{"formula": "Zn₄Ir₂Sr₃", "sg": "#12", "xc": "r2SCAN", "per-atom electron population of the occupied Ir(5d) states": 8.8, "EF-referenced center of mass of the occupied Ir 5d partial DOS [eV]": -1.94, "per-atom electron population of the occupied Zn(3d) states": 10, "EF-referenced center of mass of the occupied Zn 3d partial DOS [eV]": -7.31}
{"formula": "Al₄RuSc", "sg": "#51", "xc": "r2SCAN", "per-atom electron population of the occupied Sc(3d) states": 1.8, "EF-referenced center of mass of the occupied Sc 3d partial DOS [eV]": -1.86, "per-atom electron population of the occupied Ru(4d) states": 7.8, "EF-referenced center of mass of the occupied Ru 4d partial DOS [eV]": -2.63, "per-atom electron population of the occupied Al(3p) states": 2.2, "EF-referenced center of mass of the occupied Al 3p partial DOS [eV]": -3.44}
{"formula": "Ca2La3Sn3", "sg": "P63/mcm", "xc": "r2SCAN", "per-atom electron population of the occupied La(5d) states": 2.1, "EF-referenced center of mass of the occupied La 5d partial DOS [eV]": -1.49, "per-atom electron population of the occupied La(4f) states": 0.1, "EF-referenced center of mass of the occupied La 4f partial DOS [eV]": -1.00, "per-atom electron population of the occupied Sn(5s) states": 1.5, "EF-referenced center of mass of the occupied Sn 5s partial DOS [eV]": -6.83}
{"formula": "BaNi3Ag2", "sg": "P6/mmm", "xc": "r2SCAN", "per-atom electron population of the occupied Ba(5p) states": 6.0, "EF-referenced center of mass of the occupied Ba 5p partial DOS [eV]": -13.31, "per-atom electron population of the occupied Ni(3d) states": 9.0, "EF-referenced center of mass of the occupied Ni 3d partial DOS [eV]": -1.23, "per-atom electron population of the occupied Ag(4d) states": 9.8, "EF-referenced center of mass of the occupied Ag 4d partial DOS [eV]": -5.22}
{"formula": "MnCr2Se2S2", "sg": "F-43m", "xc": "r2SCAN", "per-atom electron population of the occupied S(3p) states": 4.8, "occupied S 3p band centre relative to the VBM [eV]": -3.09}
{"formula": "C₉H₁₁CuNO₃", "sg": "#2", "xc": "r2SCAN+rVV10", "per-atom electron population of the occupied N(2p) states": 3.6, "occupied N 2p band centre relative to the VBM [eV]": -5.55, "per-atom electron population of the occupied H(1s) states": 0.7, "occupied H 1s band centre relative to the VBM [eV]": -5.89, "per-atom electron population of the occupied Cu(3d) states": 9.3, "occupied Cu 3d band centre relative to the VBM [eV]": -1.97}
{"formula": "Sc₁₀Ge₃Te₃", "sg": "#189", "xc": "r2SCAN", "per-atom electron population of the occupied Sc(3d) states": 2.0, "EF-referenced center of mass of the occupied Sc 3d partial DOS [eV]": -1.79, "per-atom electron population of the occupied Ge(4s) states": 1.5, "EF-referenced center of mass of the occupied Ge 4s partial DOS [eV]": -8.85, "per-atom electron population of the occupied Ge(4p) states": 3.5, "EF-referenced center of mass of the occupied Ge 4p partial DOS [eV]": -2.51}
{"formula": "Ga₃Cu₂Ti", "sg": "#65", "xc": "r2SCAN", "per-atom electron population of the occupied Ga(4p) states": 2.4, "EF-referenced center of mass of the occupied Ga 4p partial DOS [eV]": -4.00}
{"formula": "Cu6Au2Ge", "sg": "P2/m", "xc": "r2SCAN", "per-atom electron population of the occupied Ge(4p) states": 3.2, "EF-referenced center of mass of the occupied Ge 4p partial DOS [eV]": -4.23}
{"formula": "GaCo₃Nb₂", "sg": "#194", "xc": "r2SCAN", "per-atom electron population of the occupied Ga(4p) states": 2.7, "EF-referenced center of mass of the occupied Ga 4p partial DOS [eV]": -3.42}
{"formula": "Ba2IrPt3Ge4", "sg": "P-4m2", "xc": "r2SCAN", "per-atom electron population of the occupied Ge(4s) states": 1.6, "EF-referenced center of mass of the occupied Ge 4s partial DOS [eV]": -8.78, "per-atom electron population of the occupied Ge(4p) states": 2.9, "EF-referenced center of mass of the occupied Ge 4p partial DOS [eV]": -3.57}
{"formula": "CaNa₆Br₈", "sg": "#225", "xc": "r2SCAN+rVV10", "per-atom electron population of the occupied Br(4p) states": 5.7, "occupied Br 4p band centre relative to the VBM [eV]": -0.91}
{"formula": "Na3Mn4Te6", "sg": "C2/m", "xc": "r2SCAN+rVV10", "per-atom electron population of the occupied Mn(3d) states": 5.4, "EF-referenced center of mass of the occupied Mn 3d partial DOS [eV]": -3.08, "per-atom electron population of the occupied Te(5s) states": 1.8, "EF-referenced center of mass of the occupied Te 5s partial DOS [eV]": -10.67, "per-atom electron population of the occupied Te(5p) states": 5.0, "EF-referenced center of mass of the occupied Te 5p partial DOS [eV]": -2.12}
{"formula": "Nb₃Ta₂Ti", "sg": "#12", "xc": "r2SCAN", "per-atom electron population of the occupied Ti(3d) states": 2.8, "EF-referenced center of mass of the occupied Ti 3d partial DOS [eV]": -1.24, "per-atom electron population of the occupied Ta(5d) states": 4.0, "EF-referenced center of mass of the occupied Ta 5d partial DOS [eV]": -1.63, "per-atom electron population of the occupied Nb(4d) states": 4.3, "EF-referenced center of mass of the occupied Nb 4d partial DOS [eV]": -1.67}
{"formula": "G-phase Al₁₆Co₇Hf₆", "xc": "r2SCAN", "per-atom electron population of the occupied Hf(5d) states": 3.2, "EF-referenced center of mass of the occupied Hf 5d partial DOS [eV]": -2.18, "per-atom electron population of the occupied Co(3d) states": 8.0, "EF-referenced center of mass of the occupied Co 3d partial DOS [eV]": -1.94, "per-atom electron population of the occupied Al(3p) states": 2.3, "EF-referenced center of mass of the occupied Al 3p partial DOS [eV]": -3.83}
{"formula": "La₂ON", "sg": "#164", "xc": "r2SCAN", "per-atom electron population of the occupied N(2p) states": 3.9, "EF-referenced center of mass of the occupied N 2p partial DOS [eV]": -2.94}